formula, space group, system, functional, lattice thermal conductivity [W m⁻¹ K⁻¹], monoisotopic lattice thermal conductivity [W m⁻¹ K⁻¹], lattice thermal conductivity including grain-boundary scattering (100 nm grains) [W m⁻¹ K⁻¹], phonon thermal diffusivity Dph [mm²/s], constant-volume heat capacity [MJ/(m³ K)], heat-capacity-weighted anharmonic phonon linewidth as a percentage of frequency
trigonal Cr4V2O9, #165, at 600 K, r2SCAN+U, 9.0, 9.1, 6.7, 2.3, 3.85, 2.0